## CeCr(BO3)2 in R-3
r2SCAN+U results
spacing between the uppermost valence band and the next one of like spin: 1.53 eV
splitting between the highest spin-up and highest spin-down valence states: 2.59 eV

## Cs3La2PuS6 in C2/m
r2SCAN+rVV10 results
spacing between the uppermost valence band and the next one of like spin: 0.00 eV
splitting between the highest spin-up and highest spin-down valence states: 1.51 eV

## AlVO3 (aluminum vanadium oxide) in P1
r2SCAN+U results
spacing between the uppermost valence band and the next one of like spin: 0.36 eV
splitting between the highest spin-up and highest spin-down valence states: 0.16 eV

## Tl4Ce3ScS8 (thallium cerium scandium sulfide) in R-3m
r2SCAN+rVV10 results
spacing between the uppermost valence band and the next one of like spin: 0.00 eV
splitting between the highest spin-up and highest spin-down valence states: 1.01 eV

## NiCr2O6 in P-1
r2SCAN+U results
spacing between the uppermost valence band and the next one of like spin: 0.05 eV

## Al2CrS4 (aluminum chromium sulfide) in P-1
r2SCAN results
spacing between the uppermost valence band and the next one of like spin: 1.00 eV

## Tl2U3SbO12 in C2/m
r2SCAN+U results
spacing between the uppermost valence band and the next one of like spin: 0.87 eV
splitting between the highest spin-up and highest spin-down valence states: 0.89 eV

## Li3CrH7 (lithium chromium hydride) in Cm
r2SCAN results
spacing between the uppermost valence band and the next one of like spin: 0.00 eV

## Zn2Mn(PO4)2 in P2_1/c
r2SCAN+U results
spacing between the uppermost valence band and the next one of like spin: 0.45 eV

## Na2NiAlO4 (sodium nickel aluminum oxide) in P2/m
r2SCAN+U results
spacing between the uppermost valence band and the next one of like spin: 1.07 eV
splitting between the highest spin-up and highest spin-down valence states: 0.98 eV

## Tl3CeY2S6 (thallium cerium yttrium sulfide) in C2/m
r2SCAN+rVV10 results
spacing between the uppermost valence band and the next one of like spin: 0.95 eV
splitting between the highest spin-up and highest spin-down valence states: 0.92 eV

## BaCo(PO4)2 in R-3
r2SCAN+U results
spacing between the uppermost valence band and the next one of like spin: 0.00 eV

## K2MnGeF6 in R-3
r2SCAN+U results
spacing between the uppermost valence band and the next one of like spin: 0.40 eV

## Li4Fe2SiO7 in P-1
r2SCAN+U results
spacing between the uppermost valence band and the next one of like spin: 0.13 eV

## berthierite (FeSb2S4) in Pnma
r2SCAN results
spacing between the uppermost valence band and the next one of like spin: 0.00 eV

## Na3PdCr2S6 (sodium palladium chromium sulfide) in C2/m
r2SCAN results
spacing between the uppermost valence band and the next one of like spin: 0.86 eV